Simulation summary

* orthorhombic Zn3NiSr (Cmcm): r2SCAN meta-GGA cell volume per atom 18 Å³/atom
* hexagonal Bi3Ba10Sb3 (P-62m): r²SCAN+rVV10 Sb 5s orbital occupancy per atom 1.8, occupied Sb 5s band centre relative to the VBM -8.49 eV, Sb 5p orbital occupancy per atom 4.9, occupied Sb 5p band centre relative to the VBM -1.71 eV
* rhombohedral gallium trifluoride, interstitial Li, under the most favorable growth conditions for the defect: r²SCAN with HSE06 band edges (remark: further charges may be stable) formation energy for EF in the middle of the band gap -1.67 eV
* La2MgTe4 (Fd-3m): r²SCAN+rVV10 density ρ 5.00 g/cm^3, energy of cohesion 4.43 eV/atom
* hexagonal Pd2Te (P63/mmc): GGA-PBEsol heat of formation -0.2 eV/atom
* orthorhombic yttrium vanadate (Cmcm): r2SCAN meta-GGA formation energy relative to the convex hull 97 meV per atom, energy of cohesion 6.56 eV/atom, density ρ 3.78 g/cm^3; vs lab value: YVO4 (zircon, I41/amd): density 4.23 g/cm³ (single crystal)
* CrB2 (P63/mmc): r2SCAN meta-GGA calculated electronic band gap 0.0 eV; vs lab value: CrB2 (P6/mmm): band gap 0 eV (a metal, no gap)
* trigonal Tb2SiCl2 (P-3m1), S on the Cl site: r²SCAN+rVV10 with HSE06 band edges (remark: 4f levels left out) E(0/−1) - E_VBM 0.03 eV, E_CBM - E(0/−1) 0.16 eV